Simulation summary

## orthorhombic Mg3Sb2 [Fdd2]
r2SCAN+rVV10 results
calculated least direct gap: 0.97 eV
calculated band gap with spin-orbit coupling: 0.41 eV
measured: Mg3Sb2 (α, P-3m1): band gap 0.82 eV (298 K)

## Au2AgPdIn2 [P-4m2]
DFT-PBEsol results
lowest optical phonon at the zone centre (negative if imaginary): 63.15 cm⁻¹